Computed values

Formula & Space group & Method & Result \\
\hline
As₃Ca₆Cu₆PSb₂ & P6̄, hexagonal & r2SCAN & volume of the unit cell (18 atoms) 352.7 Å³ \\
Ni₅Pd₂Pt & Cmmm, orthorhombic & EAM (force field) & cell volume (16 atoms) 197.6 Å³ \\
SrPb5Si2Cl4 & C2/m & r2SCAN & volume of the unit cell 749.0 Å³; number of formula units Z 2; volume per atom 31.21 Å³ \\
GeSeSO8 & Cm & LDA & conventional cell volume 280.6 Å³; number of formula units Z 2; volume per atom 12.76 Å³ \\